According to MACE-MPA-0 (machine-learned potential), Bi₂Na₃Rb₂Cs (R3̄m) has a cell volume (hexagonal axes) of 1114 Å³, a number of formula units Z of 3 and a volume per atom of 46.43 Å³. At the PBE level, Ga2AlBAs4 (Pm) shows a unit cell volume (Z = 1) of 168.8 Å³. At the HSE06 level, AuGeBi (P3m1) shows a conventional cell volume (Z = 1) of 70.54 Å³. At the HSE12s level, Al₅CoRu₅Nb (I4̄m2) shows a conventional cell volume (24 atoms) of 316.0 Å³. At the MACE-MPA-0 (machine-learned potential) level, Co₅Hf₄Mg (P4/mmm) shows a unit-cell volume (Z = 1) of 154.8 Å³. According to r2SCAN+rVV10+SOC, LiSc2BiO6 (R3) has a cell volume (hexagonal axes, Z = 3) of 355.2 Å³ and a volume per atom of 11.84 Å³. According to r2SCAN, AlZnCsP₂ (C2/m) has a unit cell volume (20 atoms) of 517.7 Å³. According to PET-OMAD-S (machine-learned potential), HgZrS₂ (R3̄m) has a unit cell volume (hexagonal axes, 12 atoms) of 283.1 Å³. According to SevenNet-0 (machine-learned potential), SnGe3Te4 (R-3m) has a unit cell volume (hexagonal axes) of 682.5 Å³, a number of formula units Z of 3 and a volume per atom of 28.44 Å³. According to PET-OMat-S+D3(BJ) (machine-learned potential), C3H6Cl6Si3 (P-1) has a unit cell volume of 604.9 Å³, a number of formula units Z of 2 and a volume per atom of 16.80 Å³. According to PBEsol, AuRb (Fm3̄m) has a conventional cell volume (Z = 4) of 324.8 Å³. At the r2SCAN level, ordered Sc₂Hf₀.₅Zr₀.₅Co₃ (I4/mmm) shows a conventional cell volume of 378.1 Å³ and a number of atoms in the cell of 24. At the LDA level, marcasite-type OsSb₂ shows a volume of the conventional unit cell of 128.0 Å³ and a number of formula units Z of 2. At the r2SCAN0 level, WY₇Si₈O₂₈ (P1) shows a unit cell volume of 551.3 Å³ and a number of atoms in the cell of 44. According to r2SCAN, MoLa₂O₆ (P2₁/c) has a cell volume (Z = 2) of 270.0 Å³. At the r2SCAN+rVV10 level, SnMg₂S₄ (P2/m) shows a unit-cell volume of 420.4 Å³, a number of formula units Z of 3 and a volume per atom of 20.02 Å³. At the PBEsol level, IrBaO₅ (P1̄) shows a cell volume V of 188.8 Å³ and a number of formula units Z of 2. At the GFN1-xTB (tight binding) level, Ti₄CN₃ (Cmmm) shows a conventional cell volume of 149.8 Å³, a number of formula units Z of 2 and a volume per atom of 9.362 Å³. At the r2SCAN level, Sn₆Ru₅Co (C2/m) (remark: doubtful) shows a volume of the conventional unit cell (Z = 2) of 465.8 Å³. At the r2SCAN+rVV10 level, MgLi₂Cl₄ (Imma) shows a unit cell volume (28 atoms) of 553.6 Å³ and a volume per atom of 19.77 Å³. At the r2SCAN level, chalcopyrite GaCuSe₂ shows a cell volume of 349.4 Å³, a number of formula units Z of 4 and a volume per atom of 21.84 Å³. According to SevenNet-l3i5 (machine-learned potential), Bi₂Pd₃S₂ (R3̄m) has a volume of the unit cell (hexagonal axes) of 446.2 Å³ and a number of formula units Z of 3. According to r2SCAN, ordered Cd₀.₄Hg₀.₆S₀.₄Te₀.₆ (Imm2) has a cell volume of 511.5 Å³, a number of atoms in the cell of 20 and a volume per atom of 25.58 Å³. According to LDA, Li2AuGe (F-43m) has a unit-cell volume of 223.5 Å³, a number of atoms in the cell of 16 and a volume per atom of 13.97 Å³. According to PET-OMAD-S (machine-learned potential), Ge₂TiSiN₄ (I4̄) has a conventional cell volume of 206.6 Å³ and a number of atoms in the cell of 16. According to PBEsol, NbInO₃ (P4mm) (remark: doubtful: it relaxed to a cell whose proportions differ from the given one's by over 8%) has a cell volume of 75.37 Å³ and a number of formula units Z of 1. According to AM05, Ba₂N₂H (C2/c) has a unit-cell volume of 406.8 Å³ and a number of atoms in the cell of 20. According to r2SCAN+U, Ni₂Ca₂O₅ (Pbam) has a conventional cell volume (18 atoms) of 200.3 Å³. At the r2SCAN level, Pd₇Mn (Fm3̄m) shows a volume of the unit cell (32 atoms) of 477.8 Å³. According to r2SCAN, RhRu₄V₅ (P4/mmm) has a volume of the unit cell (10 atoms) of 135.4 Å³. At the r2SCAN+SOC level, ordered Ba₀.₅Sr₀.₅Mg₂Ag₃ (P6/mmm) shows a unit cell volume (12 atoms) of 279.9 Å³. According to PBEsol, Ga₃BN₂P₂ (P3m1) has a unit cell volume (8 atoms) of 108.2 Å³ and a volume per atom of 13.52 Å³.